DFT (r2SCAN) gives TaV$_{2}$Pt (space group P4$_{2}$/mmc) a magnetic moment per atom of 0.0 μB/atom.
r²SCAN+U gives YCu$_{3}$AlTc$_{3}$O$_{12}$ (space group R$\bar{3}$) a stabilization energy of the most stable spin configuration found, collinear or not, relative to the trial's own configuration of 13.3 meV per magnetic atom, an energy gain of noncollinear order at fixed geometry of 10.1 meV per magnetic atom, an angle between the closest noncollinear magnetic moments of 128 °, an energy lowering from the most stable collinear to a non-collinear spin structure of 13.3 meV per magnetic atom, a noncoplanar stabilization energy relative to the most stable coplanar or collinear spin configuration of 0.0 meV per magnetic atom and a ΔE = E(FM) − E(lowest order, noncollinear included) of 120 meV per magnetic atom.
r²SCAN+U gives MnMoF$_{6}$ (space group P$\bar{1}$) a manganese phonon band centre of 200 cm⁻¹, a molybdenum phonon band centre of 258 cm⁻¹ and a fluorine phonon band centre of 288 cm⁻¹.
r²SCAN+rVV10 with HSE06 band edges predicts that a Sb antisite on the As site (Sb$_\text{As}$) in ordered AlSb$_{0.5}$As$_{0.5}$ (space group P$\bar{4}$m2) (in the growth that favours it most) has an E$_{f}$(q = 0, E$_{F}$ = E$_{VBM}$) of -0.02 eV.
DFT (r2SCAN) predicts that ScZr$_{2}$ (space group Cmcm) (remark: metallic, and in good metals electrons carry most of the heat) has a κ$_{el}$ at 300 K from the Wiedemann–Franz relation of 14 W/mK, a B/G ratio of 1.78, a longitudinal wave speed c$_{L}$ of 5.19 km/s, a transverse sound velocity of 2.94 km/s, a v$_{m}$ of 3.27 km/s, a Debye temperature of 339 K and a minimum lattice thermal conductivity of 0.75 W/mK.
DFT (r2SCAN) gives ScHfRuRh (space group F$\bar{4}$3m) a nearest-neighbour Hf–Ru distance of 2.79 Å, a nearest-neighbour Sc–Rh distance of 2.79 Å and a nearest-neighbour Sc–Ru distance of 2.79 Å.
r²SCAN+rVV10 gives K$_{3}$SiPo$_{3}$ (space group C2/m) an energy above the convex hull of 0.0 meV per atom, a cohesion energy of 2.91 eV per atom, a density ρ of 4.72 g/cc and a formation energy per atom including spin-orbit coupling of -0.709 eV per atom.
DFT (PBEsol) gives 211 MAX phase Hf$_{2}$AlC a lowest Γ-point phonon frequency excluding acoustic modes (imaginary reported as negative) of 53.02 cm⁻¹.
HSE06 + spin-orbit coupling predicts that electrons in P2Te2O9 (space group Cc) (remark: The electrons are so heavy that they may hop rather than move in bands, which the calculation assumes) has a highest power factor normalised by the relaxation time at 300 K of 5.9 ×10¹⁰ W/(m K² s), a highest power factor normalised by the relaxation time at 600 K of 9.6 ×10¹⁰ W/(m K² s) and a highest power factor normalised by the relaxation time at 900 K of 9.7 ×10¹⁰ W/(m K² s).
DFT (r2SCAN) predicts that NdSmO$_{2}$Se (space group P3m1) has a volume per atom of 19 Å³ per atom.
PBEsol+DMFT at 600 K with a fixed double counting, paramagnetic predicts that Ti$_{4}$NbTe$_{8}$ (space group C2/m) has an energy gap from paramagnetic DMFT of 0.0 eV, a mass enhancement m*/m from DFT+DMFT of 1.46, a γ$_{DMFT}$ per f.u. of 46.2 mJ/(mol K²), a largest instantaneous local magnetic moment along one axis from DMFT of 1.88 μ_B and a largest dynamically screened local magnetic moment along a single axis in the paramagnetic phase (DMFT) of 0.73 μ_B.
DFT (PBEsol) predicts that half-Heusler TiIrSb (space group F$\bar{4}$3m) (-2.4% uniaxial strain along [110]) has a volume per atom of 19 Å³ per atom.
r²SCAN+rVV10 predicts that C6H6N4O2 (space group P-1) has a shear modulus G of 12.5 GPa, a Young modulus of 31.3 GPa, a Poisson coefficient of 0.26, a density ρ of 1.73 g/cc, a modulus of hydrostatic compression of 18.9 GPa and a universal elastic anisotropy index of 3.9.
r²SCAN+U+rVV10 predicts that CsAgV2Cl8 (space group P-3) has a volume per atom of 28 Å³ per atom.
HSEsol predicts that a sheet of ordered GeS$_{1.5}$Se$_{0.5}$ (on the lattice of Sn2S3Se) has an IP of 7.1 eV.
r²SCAN with HSE06 band edges predicts that a Eu-for-Zn substitution (Eu$_\text{Zn}$) in ZnGa$_{4}$As$_{4}$S (space group R3m) has an unpaired electron number in the q = 0 state of 7.
r²SCAN with HSE06 band edges predicts that a Fe-for-Te substitution (Fe$_\text{Te}$) in monoclinic Bi$_{2}$Te$_{2}$O$_{5}$(TeO$_{3}$)$_{2}$ (site 4e at 0.04 0.16 0.25) (remark: further charges may be stable) has an unpaired electron number in the q = +4 state of 2, an unpaired electron number in the q = 0 state of 4, an unpaired electron number in the q = -1 state of 5 and an unpaired electron number in the q = -2 state of 4.
r²SCAN + spin-orbit coupling predicts that holes in Li4RhH5 (space group I4/mmm) (remark: The undoped crystal's own electrons and holes change the coefficient by 10 μV/K or more up to 10²¹ per cm³ at 300 K, up to 10²¹ at 600 K and up to 10²¹ at 900 K, and the second set's often at heavier doping and lower temperature too. Those values, of which some even have their sign reversed, hang on the overlap, and on giving electrons and holes the same relaxation time. r2SCAN can close a real gap) has a Seebeck coefficient at 600 K and a carrier concentration of 1e+18 cm⁻³ of -1 μV/K, a Seebeck coefficient at 600 K and a carrier concentration of 1e+19 cm⁻³ of -2 μV/K, a Seebeck coefficient at 600 K and a carrier concentration of 1e+20 cm⁻³ of -2 μV/K and a Seebeck coefficient at 600 K and a carrier concentration of 1e+21 cm⁻³ of -2 μV/K.
DFT (r2SCAN) gives RhCuSi (space group P4/nmm) an unscreened Drude plasma frequency ħω_p of 3.99 eV, a minimum unscreened plasma energy over polarizations of 3.45 eV, a lowest plasmon frequency of 19.39 eV, a percentage of solar radiation absorbed by an opaque slab of 48 %, a T$_{lum}$ (film thickness 10 nm) of 18 % and a hyperbolic bandwidth of 0.00 eV.
SevenNet-l3i5 (machine-learned potential) gives Ti$_{3}$C$_{2}$N (space group P$\bar{3}$m1) (+2.4% uniaxial strain along [1-100], other dimensions held) a lowest Γ-point phonon frequency excluding acoustic modes (imaginary reported as negative) of 164.8 cm⁻¹.
DFT (r2SCAN) gives La$_{2}$O$_{3}$ (space group R$\bar{3}$) an average electron effective mass of 0.68 m0.
DFT (r2SCAN) predicts that Mg$_{16}$MoAl$_{12}$ (space group R3m) has an avg. Bader vol. (Mg) of 7.8 Å^3, an avg. Bader vol. (Mo) of 31.3 Å^3 and an avg. Bader vol. (Al) of 33.5 Å^3.
DFT (r2SCAN) predicts that Pd$_{12}$InSn$_{3}$ (space group P4/mmm) has a mean Bader charge on palladium atoms of -0.29 e, a mean Bader charge on indium atoms of 0.84 e and a mean Bader charge on tin atoms of 0.88 e.
r²SCAN+rVV10 gives CuTaO$_{3}$ (space group R$\bar{3}$c) a density ρ of 8.90 g/cc and a cohesion energy of 6.48 eV per atom.